Calculated properties

RhPd2Cu in P4/mmm was studied in r²SCAN, where its Bader partial charge averaged over Rh sites equals 0.09 e, its Bader partial charge averaged over Pd sites equals -0.16 e and its Bader partial charge averaged over Cu sites equals 0.23 e.
BaYGa in P4/nmm was studied in r²SCAN, where its volume per atom equals 35 Å^3/atom.
Within HSE06 + spin-orbit coupling, CuTe2Br in P21/c is found to have a Seebeck coefficient S (undoped, DOS scattering, 600 K) of -830 uV/K and a Seebeck coefficient S (undoped, DOS scattering, 900 K) of -557 uV/K.
Within r²SCAN, the (111) Mn2Al3 surface in P4132 (top layer half a plane of Al, then 3 Al and 3 Mn) is found to have a magnetic moment within the atomic spheres of the uppermost Mn atoms of 3.46 μB.
Within r²SCAN+rVV10, RbNaIn2Br4 in P2/m is found to have a distance to the convex hull of 83 meV per atom, an atomization energy per atom of 2.89 eV/atom and a ρ_calc of 3.96 g/cm3.
NaAg4Br5 in I4/mmm was studied in MACE-MPA-0 (machine-learned potential), where its volume per atom equals 25 Å^3/atom.
Within r²SCAN, Ca2InRh3O8 in R3m is found to have an in-plane electron effective mass m*_ab of 0.75 mₑ and a c-axis electron effective mass of 0.82 mₑ.
NiPt in Pmmm was studied in r²SCAN, where its volume per atom equals 13 Å^3/atom.
SrPt3As in P4mm was studied in r²SCAN, where its volume per atom equals 19 Å^3/atom.
Within r²SCAN, Na5ReO6 in C2/m (calculated at 300 K) is found to have a phonon thermal conductivity in the a direction inside one 100 nm grain of 2.5 W/(m K), a single-grain lattice thermal conductivity κ_l (b axis, 100 nm grain) of 2.1 W/(m K) and a lattice thermal conductivity along the c axis within a single 100 nm grain of 2.3 W/(m K).
Within r²SCAN, HfPd in Cmcm is found to have an ε_2 at 3 eV excluding the intraband (Drude) term of 9.6 and an ε_2 at 5 eV excluding the intraband (Drude) term of 11.
Hf3RuAl3Ge2 in P-62m was studied in r²SCAN, where its 4s orbital population per Ge atom (occupied states) equals 1.2, its Ge 4s-band center vs. E_F (occupied states) equals -10.15 eV, its 4p orbital population per Ge atom (occupied states) equals 3.1 and its Ge 4p-band center vs. E_F (occupied states) equals -4.24 eV.
Within r²SCAN with HSE06 band edges, Pd vacancy in PdB2O4 in I-42d (site 4a at 0 0 0) (remark: further charges may be stable) is found to have a ZPL (e⁻ capture at q = -1) of 1.67 eV, a structural relaxation energy after a defect of charge -1 captures an electron of 0.32 eV, a ⟨ħω⟩ (e⁻ capture, initial q = -1) of 113 meV, a Huang–Rhys factor S (lower bound, electron capture, q = -1) of 2.8, a classical nonradiative multiphonon (NMP) barrier for electron capture in charge state -1 of 1.43 eV and a luminescence band maximum for radiative capture of an electron by the defect with charge -1 of 1.35 eV.
Within r²SCAN, Rb2CuAuF6 in I4/mmm is found to have a magnitude of the Cu spin magnetic moment with spin-orbit coupling of 0.68 μB and a magnitude of the Au spin magnetic moment with spin-orbit coupling of 0.43 μB.
ZrTi2Pd4P4 in Pm was studied in r²SCAN, where its plasma frequency equals 0.99 eV, its √⟨v_F²⟩ equals 1.94 ×10⁵ m/s, its ρ_0λ product equals 109 ×10⁻¹⁶ Ω m², its lowest Drude plasma frequency equals 0.79 eV, its largest principal plasma frequency equals 1.24 eV and its resistivity–mean free path product along the best axis equals 80.1 ×10⁻¹⁶ Ω m².
Within r²SCAN, Sc4CuZn in P4/mmm is found to have a spectral width of the hyperbolic regime of 0.00 eV and a mean ε2 over 800–2500 nm (interband only, no Drude term) of 31.
Within r²SCAN, Ca10(PO4)6Se in P-3 (calculated at 300 K) is found to have a 3rd-order/2nd-order force ratio in percent for thermal displacements with classical statistics of 14.
Within r²SCAN with HSE06 band edges, Mg on Cu's site in AgCu2PS4 in I-42m (in the growth that favours it most) (remark: further charges may be stable) is found to have a midgap formation energy of 1.19 eV.
Within r²SCAN+rVV10, TlIn3F4 in I4mm (remark: doubtful: the cell and its end members may not have kept one structure) is found to have a formation energy referenced to the P4/nmm phases of TlF and InF of -9.534 meV per atom.
Nb vacancy in InNbO4 in C2/m was studied in r²SCAN with HSE06 band edges, where its no. of unpaired electrons for defect charge +1 equals 0.00, its no. of unpaired electrons for defect charge 0 equals 1, its no. of unpaired electrons for defect charge -1 equals 2, its no. of unpaired electrons for defect charge -2 equals 1 and its no. of unpaired electrons for defect charge -3 equals 0.00.
Within r²SCAN, Tb2Au2Sn in P4/mbm (remark: metallic, and in good metals electrons carry most of the heat) is found to have a Pugh's ductility index (B/G) of 2.45, a longitudinal sound velocity of 3.48 km/s, a speed of sound (transverse waves) of 1.79 km/s, an average speed of sound of 2.00 km/s, a Debye temp. of 208 K and an amorphous limit of the lattice thermal conductivity of 0.48 W/(m K).
PtSeTe on Mo0.5W0.5Se2 was studied in r²SCAN+rVV10 with HSE06 band edges, where its ΔE_c (PtSeTe relative to Mo0.5W0.5Se2) equals -0.089 eV.
Within r²SCAN+U shifted to the HSE06 gap, SrNi3(CO3)4 in R32 is found to have a direct absorption edge (α = 1 μm⁻¹) of 5.27 eV, a computed E_onset − E_g of 0.26 eV, a direct absorption edge (α = 10 μm⁻¹) of 5.85 eV, an α_direct at λ = 589 nm of 0.00 per μm and a photovoltaic efficiency limit of a 0.5 μm film from direct optical transitions of 0.0 %.
Within r²SCAN+rVV10, a PdSb2(100) (Pa-3)/RbH(100) (Fm-3m) junction (remark: this method failed a lab check: work of separation) is found to have an interface separation energy of 0.425 J m-2.